Simulation summary

[DFT (r2SCAN)] LuMoO4 [P-1], window: 120 400 (remark: with a line 91% as strong at 272 cm⁻¹): frequency of the most intense Raman mode in the 120–400 cm⁻¹ range = 229 cm⁻¹